Calculated properties

r2SCAN gives ThBeSbN [No. 129] a bulk elastic modulus of 78 GPa.

MACE-MPA-0 (machine-learned potential) predicts that CaAg2 [No. 74] (-3% biaxial strain parallel to (010)) has a min. optical phonon freq. at Γ (imag. as negative) of 39.20 1/cm.

r2SCAN gives the Ge (111)–VH2 interface an energy per unit interface area of 1.06 J/m2.

r2SCAN predicts that La5B2N6 [C2/m] has a SC transition temperature (mu star = 0.10) of 0.00 K and a SC transition temperature (mu star = 0.16) of 0.00 K.